DFT results

| crystal | symmetry | expt. | functional | volume at 300 K [Å³/atom] | density at 300 K [g/cm³] | static bulk modulus [GPa] | bulk modulus at 0 K [GPa] | bulk modulus at 300 K [GPa] | heat capacity at constant pressure at 300 K [J/(mol K)] |
|---|---|---|---|---|---|---|---|---|---|
| cubic Cr4 Cu1 In1 Se8 | F-43m, #216 | - | r²SCAN | 21.71 | 5.56 | 76 | 74 | 72 | 332 |
| rhombohedral S2 Sn1 | R-3m, #166 | S2 Sn1 (P-3m1): heat capacity 70.12 J/(mol K) (298 K); S2 Sn1 (berndtite, P-3m1): bulk modulus 29 GPa (single crystal, linear P-V fit to 5 GPa, static compression); S2 Sn1 (α): density 4.5 g/cm³ | r²SCAN+rVV10 | 23.36 | 4.33 | 25 | 24 | 22 | 68.1 |
| orthorhombic ordered In0.5Al0.5N | Pna21, #33 | - | r²SCAN | 12.83 | 5.50 | 174 | 170 | 169 | 34.8 |
| cubic ordered Mg0.25Zn0.75Se | P-43m, #215 | - | r²SCAN | 23.81 | 4.68 | 61 | 60 | 59 | 47.2 |